Calculated properties

With DFT (PBEsol), we obtain for TaLi₅O₅ (I4̄, tetragonal) an average linear CTE at 300 K from full quasi-harmonic PBEsol calculations of 23.7 ppm/K and a magnitude ratio of negative to positive mode contributions to the CTE at 300 K (PBEsol) of 0.0 %.
Calculations on WCdCa₂O₆ (P2₁/c, monoclinic) with DD-r2SCANH with spin-orbit coupling yield a calculated electronic band gap of 5.20 eV.
Calculations on a crystal of GaSb with zinc doping of 10^19.5 per cm³, thermally annealed at 350 °C following 700 °C growth at anion share 1 under hydrogen at 10^−3 bar with HSE (33% exact exchange) defect energies in mass action yield a decimal logarithm of the hole number density per cubic centimetre of 19.50, a log₁₀(solubility/cm⁻³) of 20.75 and a chemical potential excess over saturation of -0.579 eV.
Calculations on TmMgZn4 (F-43m) with r2SCAN meta-GGA yield a mean atomic volume of 17.1 Å³ per atom.
With r2SCAN, for the best-conducting or the mean polarisation, we obtain for BiNbS2 (P-6m2) a ħω_p of the lowest plasmon (most conductive polarisation or polarisation average) of 19.88 eV.
Calculations on Au₂MgO₄ (I4₁/a, tetragonal) with r2SCAN meta-GGA yield a formation energy from the elements of -0.97 eV atom⁻¹.
With DFT (PBE), we obtain for TeO3 (Pnna) a formation energy from the elements of -0.75 eV atom⁻¹. In the lab, TeO3 (R-3c) shows a formation enthalpy of -352 kJ/mol.
Calculations on PtMnY (P6₃/mmc, hexagonal) with r2SCAN meta-GGA yield a formation energy from the elements of -0.77 eV atom⁻¹.
Calculations on Sn₃Ni₂Ba₁₂ (I4/mmm, tetragonal) with r2SCAN meta-GGA yield a crystal density of 4.88 g/cm³, an E_coh per atom of 2.89 eV atom⁻¹ and a Fermi-level density of states of 0.43 per eV per atom.
Calculations on NaSrSb (P-62m) with HSE06 hybrid DFT yield a calculated E_g (direct) of 1.58 eV.
With DFT-LDA, we obtain for delta-TiH₂ (Fm3̄m, cubic) (under biaxial strain of -4.5% in the (001) plane, other dimensions fixed) a ρλ perpendicular to the c-axis of 11.47 10⁻¹⁶ Ω m², a c-axis resistivity–mean free path product of 12.45 10⁻¹⁶ Ω m², an E_strain of 29.27 meV/atom and a mean in-plane stress σ_∥ (positive = tensile) of -16.63 GPa.
Calculations on InFeLi₂O₄ (I4̄m2, tetragonal) with r2SCAN+U yield a net spin moment of 0.00 μ_B/atom.
Calculations on Tl₂BaSe (P4/mmm, tetragonal) with r2SCAN+rVV10 yield a net spin moment of 0.00 μ_B/atom.
With PET-OMat-S (machine-learned potential), we obtain for the neutral N vacancy (site 1 of 6) in Ga₅InN₆ (P3m1, trigonal) (36-atom supercell, referenced to the pure elements) a defect formation enthalpy ΔH_f of 2.44 eV.
Calculations on a nanosheet of TiGePTe₂ (R3m, rhombohedral) (2-layer) with PBE+D3(BJ) yield an energy of cleavage of 0.59 J m-2.
Calculations on CuLiO₂ (P3m1, trigonal) with r2SCAN meta-GGA (remark: the magnetic order is undecided) yield a maximum on-site magnetic moment of 1.01 Bohr magnetons, a μ_0M_s of 0.00 T, a magnitude of the spin polarization at the Fermi level of 100 % and an energy change from FM to the most stable non-FM ordering of -10 meV per magnetic atom.
Calculations on CuBaB₂O₅ (C2, monoclinic) with optB88-vdW yield a maximum local spin moment of 0.554 Bohr magnetons.
With r2SCAN meta-GGA, we obtain for RbSe₃Cl (R3m, rhombohedral) (remark: doubtful) a m_e* of 1.95 m_e.
With G0W0 with spin-orbit coupling, we obtain for BaCaNH (P63mc) a calculated electronic band gap of 3.01 eV.
Calculations on Tl₄Ni₇P₆O₂₄ (Cm, monoclinic) with r2SCAN+U (remark: the magnetic order is undecided) yield a net spin moment of 0.24 μ_B/atom.
With r2SCAN meta-GGA, we obtain for PdSr (Cmcm, orthorhombic) a bulk modulus of 43 GPa.
Calculations on ZnBeS₂ (P4̄m2, tetragonal) with SCAN yield a m_e* of 0.41 m_e.
Calculations on Zr2RuC (P63/mmc) with DFT (PBEsol) yield a resistivity ρ at 300 K of 60.0 micro-ohm cm.
With r2SCAN+rVV10, we obtain for TiS₃C₂N₂ (P1, triclinic) a frequency of the lowest-lying optical mode of 89 1/cm, a top of the phonon spectrum at Γ with the LO–TO correction applied of 2165 1/cm, a total hyperbolic bandwidth of 289 1/cm and a lowest IR-active phonon frequency of 185 1/cm.